| Crystal | Symmetry | Functional | G [GPa] | Young's modulus [GPa] | ν | Mass density [g/cm3] | Bulk modulus [GPa] | Universal anisotropic index |
|---|---|---|---|---|---|---|---|---|
| LaGa₂Al | Amm2, orthorhombic | r2SCAN | 44.7 | 110 | 0.23 | 5.81 | 67.9 | 0.54 |